{"formula": "amorphous Co44P25Fe16Ta15", "xc": "r²SCAN", "remark": "a learned potential made the glass", "vibrational entropy S_vib at 300 K [k_B per atom]": 3.40, "zero-point energy (ZPE) [meV per atom]": 41.0}
{"formula": "a-Si–N–H (43.4 at.% Si, 51.9 at.% N and 4.7 at.% H, density 2.8 g/cm³)", "xc": "r²SCAN+rVV10", "remark": "a learned potential made the glass", "vibrational entropy S_vib at 300 K [k_B per atom]": 1.23, "zero-point energy (ZPE) [meV per atom]": 112}
{"formula": "a-Si₀.₄₈B₀.₂₇N₀.₂₅ (density 2.576 g/cm³)", "xc": "r²SCAN+rVV10", "remark": "a learned potential made the glass", "vibrational entropy S_vib at 300 K [k_B per atom]": 1.59, "zero-point energy (ZPE) [meV per atom]": 97.2}
{"formula": "B₁₀Co₁₈Fe₆₄Ta₈ metallic glass", "xc": "r²SCAN", "remark": "a learned potential made the glass", "vibrational entropy S_vib at 300 K [k_B per atom]": 3.39, "zero-point energy (ZPE) [meV per atom]": 41.5}
{"formula": "a-Te₀.₈As₀.₂", "xc": "r²SCAN+rVV10", "remark": "a learned potential made the glass", "vibrational entropy S_vib at 300 K [k_B per atom]": 6.00, "zero-point energy (ZPE) [meV per atom]": 17.9}
{"formula": "amorphous B51Si49 oxynitride with 30% N", "xc": "r²SCAN+rVV10", "remark": "a learned potential made the glass", "vibrational entropy S_vib at 300 K [k_B per atom]": 1.42, "zero-point energy (ZPE) [meV per atom]": 121}
{"formula": "a-SiAlOxNy (Si:Al = 69:31, O:N = 50:50)", "xc": "r²SCAN+rVV10", "remark": "a learned potential made the glass", "vibrational entropy S_vib at 300 K [k_B per atom]": 1.41, "zero-point energy (ZPE) [meV per atom]": 104}
{"formula": "amorphous Ga37Zn29Sn21Al13 oxide", "xc": "r²SCAN+rVV10", "remark": "a learned potential made the glass", "vibrational entropy S_vib at 300 K [k_B per atom]": 2.37, "zero-point energy (ZPE) [meV per atom]": 69.9}
{"formula": "a-In₀.₃₆Zn₀.₃₆Sn₀.₂₈O₁.₄₆", "xc": "r²SCAN+rVV10", "remark": "a learned potential made the glass", "vibrational entropy S_vib at 300 K [k_B per atom]": 2.66, "zero-point energy (ZPE) [meV per atom]": 61.9}
{"formula": "Co₄₉Fe₃₃Nb₁₈ metallic glass", "xc": "r²SCAN", "remark": "a learned potential made the glass", "vibrational entropy S_vib at 300 K [k_B per atom]": 3.69, "zero-point energy (ZPE) [meV per atom]": 35.0}
{"formula": "a-SiBOxNy (Si:B = 62:38, O:N = 70:30)", "xc": "r²SCAN+rVV10", "remark": "a learned potential made the glass; the cells have voids", "vibrational entropy S_vib at 300 K [k_B per atom]": 1.43, "zero-point energy (ZPE) [meV per atom]": 117}
{"formula": "a-Ta₀.₇₇La₀.₂₃O₂.₂₇", "xc": "r²SCAN+rVV10", "remark": "a learned potential made the glass", "vibrational entropy S_vib at 300 K [k_B per atom]": 2.60, "zero-point energy (ZPE) [meV per atom]": 68.1}